Computed values

We ran r2SCAN on Rh3Si (Pnma) and found that its rhodium 4d density of states at the Fermi energy per eV per rhodium atom is 0.63 and its silicon 3p density of states at the Fermi energy per eV per silicon atom is 0.070.

We ran PET-OMAD-S (machine-learned potential) on LaAgPb (P63mc) (remark: without LO-TO splitting) and found that its highest Γ-point phonon frequency is 131 cm-1.

We ran r2SCAN on TbIrGe (Pnma) (remark: 4f levels left out) and found that its calculated E_gap with SO coupling is 0.00 eV.

When a neutral B vacancy in CrB-type NbB (Cmcm) (B-rich) is calculated with r2SCAN, the formation energy before relaxation is 3.22 eV and the change in total magnetization is 0.0 μ_B.